HSE06 run on KMn5Cl12 [P21/m] finished: calculated band gap = 0.4 eV
HSE06 run on trigonal Ni2ScLaP2 [P-3m1, trigonal] finished: calculated band gap = 0.0 eV